DFT results

triclinic Bi4Sb2Se4S2Te3 [P-1, #2] / rev-vdW-DF2 / cell volume (Z = 1): 444.8 Å³ / volume per atom: 29.65 Å³
YHfSb [P4/nmm] / r2SCAN / cell volume: 150.1 Å³ / number of formula units Z: 2
monoclinic Ba6Te5S [C2/m, #12] / r2SCAN+rVV10 / cell volume: 991.4 Å³ / number of atoms in the cell: 24
orthorhombic Zn3Pt2Pd2Mn [Pmmm, #47] / PBEsol / cell volume: 111.7 Å³ / number of formula units Z: 1
tetragonal CrGdO4 [I41/amd, #141] / r2SCAN+U / cell volume: 326.4 Å³ / number of atoms in the cell: 24 / volume per atom: 13.60 Å³
hexagonal Sr2NCl [P63/mmc, #194] / r2SCAN / cell volume (Z = 2): 185.2 Å³
orthorhombic PtCoFe2 [Pmmm, #47] / EAM (force field) / cell volume: 47.75 Å³ / number of atoms in the cell: 4
monoclinic Sr5RaSe6 [C2/m, #12] / r2SCAN+rVV10 / cell volume: 766.1 Å³ / number of atoms in the cell: 24
monoclinic PdS2O7 [P21/c, #14] / r2SCAN / cell volume (40 atoms): 532.0 Å³
tetragonal HfSr2O4 [I41/acd, #142] / r2SCAN / cell volume: 848.4 Å³ / number of atoms in the cell: 56
tetragonal PtRu [P4/nmm, #129] / MACE-MPA-0 (machine-learned potential) / cell volume (Z = 2): 59.23 Å³
orthorhombic Sn5Zn [Cmmm, #65] / BEEF-vdW / cell volume (Z = 2): 324.6 Å³